Calculated properties

* LaNiPtAl2 (space group P4/nmm): DFT (r2SCAN) mean atomic volume 18.6 Å3/atom
* GeClF3 (space group Cmc2_1), under an applied pressure of 3 GPa: r²SCAN+rVV10 (remark: doubtful) harmonic mean of the directional hole effective masses 2.631 m0
* C12H24MgO2 (space group P-1): r²SCAN+rVV10 E_above_hull 224 meV/atom, cohesive energy per atom 4.20 eV/atom, crystal density 1.23 g/cm3
* wurtzite GaN (space group P63mc), Si on Ga's site next to a vacancy of Ga: hybrid DFT (HSE06) E_bind (Si_Ga^{•} + v_Ga^{×} → (Si_Ga–v_Ga)^{•}, isolated defects minus complex) 0.46 eV, E_bind (Si_Ga^{•} + v_Ga′ → (Si_Ga–v_Ga)^{×}, isolated defects minus complex) 0.94 eV, E_bind (Si_Ga^{•} + v_Ga′′ → (Si_Ga–v_Ga)′, isolated defects minus complex) 1.29 eV, E_bind (Si_Ga^{•} + v_Ga′′′ → (Si_Ga–v_Ga)′′, isolated defects minus complex) 1.65 eV
* BaAgSeF (space group P4/nmm), missing selenium atom: r²SCAN with HSE06 band edges E_ZPL (electron capture, initial charge +1) 1.58 eV, Franck–Condon shift for electron capture at charge +1 0.56 eV, mean phonon energy ħω for electron capture at q = +1 16 meV, lower bound on the electron–phonon coupling strength (Huang–Rhys S) for electron capture at defect charge +1 35.8, classical barrier height Eb for radiationless electron capture at defect charge +1 0.47 eV, photoluminescence peak energy for radiative recombination of a conduction-band electron with the defect in charge state +1 1.03 eV
* La2Pt3Si5 (space group Ibam): DFT (r2SCAN) mean interband ε″ (800–2500 nm) 33
* Sr2SnO2S2 (space group C2/m), for T = 600 K: DFT (r2SCAN) grain-interior phonon thermal conductivity parallel to a at 100 nm grain size 1.5 W m-1 K-1, lattice thermal conductivity along the b axis within a single 100 nm grain 1.9 W m-1 K-1, κL ∥ c (within one 100 nm grain) 1.2 W m-1 K-1
* Ca3MgCu3 (space group Cmcm): DFT (r2SCAN) L* value 90, a* coordinate in CIELAB color space -4, CIE b* 12, C* (CIELAB color) 13